Calculated properties

crystal & symmetry & functional & unit cell volume [Å³] & number of atoms in the cell \\
\hline
HfPdSn & Cmcm & DFT (PBEsol) & 221.7 & 12 \\